Calculated properties

## Ga₈Zn in I4/mmm
r2SCAN results
PDOS(EF) of zinc 3d orbitals per eV per atom of Zn: 0.011
PDOS(EF) of gallium 4s orbitals per eV per atom of Ga: 0.13
PDOS(EF) of gallium 4p orbitals per eV per atom of Ga: 0.23

## AuSr₂Ba₅ in Cmc2₁
r2SCAN results
energy above the convex hull: 62 meV/atom
E_coh per atom: 2.32 eV atom⁻¹
density: 4.04 g/cm^3
DFT+SOC formation energy: -0.178 eV atom⁻¹